DFT results

Crystal  Space group  Case  measured  Functional  Remark  Energy of formation [eV per atom]
post-perovskite MgGeO3  Cmcm  -  MgGeO3 (phase not stated): formation enthalpy = -1208.3 kJ/mol (298 K)  MACE-MPA-0 (machine-learned potential)  -  -2.14
ordered NaAlSe1.5S0.5  P1  -  -  DFT (r2SCAN)  -  -1.27
SrCuMn2F8  Cmmm  -  -  DFT (PBEsol)  -  -2.48
Zr4PdPt  Cmmm  -  -  DFT (r2SCAN)  -  -0.64
Sr2LaSbO6  C2/m  -  -  hybrid DFT (HSE06)  -  -2.65
AgCuCdSiS4  I-4  -  -  DFT (r2SCAN)  -  -0.60
LiGa2AsS2  I-4m2  -  -  DFT (r2SCAN)  -  -0.91
Y4SbAsS2  P2/m  -  -  DFT (r2SCAN)  -  -1.91
Ta6Rh5Pd  Immm  -  -  DFT (r2SCAN)  -  -0.47
Cu5Sn  C2/m  -  -  DFT (PBEsol)  -  0.01
LiGaI3  P21/m  -  -  r2SCAN+rVV10  -  -0.88
Ti2CuGe4  Cmcm  -  -  DFT (r2SCAN)  -  -0.37
Cs2NiPd3F12  C2/m  -  -  r2SCAN+U  -  -2.02
VZn6  Fm-3m  -  -  DFT (r2SCAN)  -  -0.02
Ba5Sb4  Cmce  -  -  DFT (r2SCAN)  -  -1.31
Ga2Si2O7  P21/c  -  -  DFT (r2SCAN)  -  -2.56
SnSiP2  I-42d  -  -  DFT (r2SCAN)  -  0.06
SrRhZn4  Pmma  -  -  DFT (r2SCAN)  -  -0.31
SrPd5Sn3  Pnma  -  -  DFT (PBEsol)  -  -0.66
ordered Zr0.5Ti0.5PtSi2  Amm2  superlattice period 1 + 1  -  DFT (r2SCAN)  -  -0.78
DyMg2In3  P4/mmm  -  -  DFT (r2SCAN)  -  -0.29
PbHg2ZnTe4  P3m1  -  -  DFT (PBEsol)  -  -0.16
InAlGaN3  Pmn21  -  -  DFT (LDA)  doubtful: it includes the strain energy of another functional's geometry  -1.02
2H-VTe2  -  -  -  rVV10  -  -0.23